First-principles data

Q: What does r2SCAN give for ferberite (FeO$_4$W) [P2/c, No. 13]?
A: The volume of the unit cell (Z = 2) is 131.9 Å³.

Q: What does r²SCAN+SOC give for C$_2$NbTa$_2$ [R$\bar{3}$m, No. 166]?
A: The volume of the unit cell (hexagonal axes) is 191.8 Å³, the number of atoms in the cell is 15 and the volume per atom is 12.79 Å³.

Task: estimate the PBE result for AlInPSb [P3m1, No. 156].
Answer: volume of the unit cell 112.5 Å³, number of formula units Z 1 and volume per atom 28.12 Å³

Q: What does LDA give for SbSn [P6/mmm, No. 191]?
A: The volume of the unit cell (Z = 1) is 53.79 Å³.

Task: estimate the r2SCAN result for O$_6$RhScSr$_2$ [P2$_1$/c, No. 14].
Answer: volume of the unit cell (20 atoms) 252.0 Å³ and volume per atom 12.60 Å³

Task: estimate the PBEsol result for TiGeO4 [C2/m].
Answer: volume of the unit cell (Z = 4) 262.4 Å³

Q: What does PET-OMAD-S (machine-learned potential) give for Mg2Sb3As [Cm]?
A: The volume of the unit cell is 942.4 Å³ and the number of formula units Z is 6.

Task: estimate the r2SCAN result for CuF$_6$LiTl [P$\bar{3}$1c, No. 163].
Answer: volume of the unit cell 216.9 Å³ and number of formula units Z 2

Q: What does HSE06 give for AuBa$_4$Bi$_2$Cu [P4/mmm, No. 123]?
A: The volume of the unit cell (Z = 1) is 292.2 Å³ and the volume per atom is 36.53 Å³.

Q: What does rev-vdW-DF2 give for TlSbS2 [Pm]?
A: The volume of the unit cell (Z = 1) is 108.8 Å³.

Q: What does r2SCAN give for Au$_3$Ga$_4$La$_2$Sc [P$\bar{4}$m2, No. 115]?
A: The volume of the unit cell (10 atoms) is 214.2 Å³ and the volume per atom is 21.42 Å³.

Task: estimate the PBE+D3(BJ) result for Br$_3$Cl$_3$Zr$_2$ [P$\bar{6}$2m, No. 189].
Answer: volume of the unit cell 228.1 Å³ and number of atoms in the cell 8

Q: What does PET-OMAD-S (machine-learned potential) give for AsGa$_2$P [P2$_1$3, No. 198]?
A: The volume of the unit cell is 313.5 Å³ and the number of formula units Z is 4.

Q: What does r2SCAN give for CdO$_{12}$Re$_2$Sr$_4$ [R$\bar{3}$, No. 148]?
A: The volume of the unit cell (hexagonal axes) is 759.8 Å³ and the number of atoms in the cell is 57.

Task: estimate the PET-OMAD-S (machine-learned potential) result for Cu$_2$InSb [P4/mmm, No. 123].
Answer: volume of the unit cell (Z = 1) 76.10 Å³

Task: estimate the r²SCAN+SOC result for Ir$_6$NbV [P$\bar{6}$m2, No. 187].
Answer: volume of the unit cell (8 atoms) 114.6 Å³ and volume per atom 14.33 Å³

Q: What does PET-OMat-S (machine-learned potential) give for HfO$_8$RuTi$_2$ [P2, No. 3]?
A: The volume of the unit cell (Z = 1) is 149.3 Å³.

Q: What does PBE give for ClFPb [P6$_3$/mmc, No. 194]?
A: The volume of the unit cell (6 atoms) is 131.5 Å³.

Q: What does HSE06 give for Ta2Ni4AlGe5 [I4/mmm]?
A: The volume of the unit cell (Z = 2) is 328.1 Å³.

Q: What does r2SCAN give for AlCV$_2$ MAX phase [P6$_3$/mmc, No. 194]?
A: The volume of the unit cell (Z = 2) is 94.56 Å³.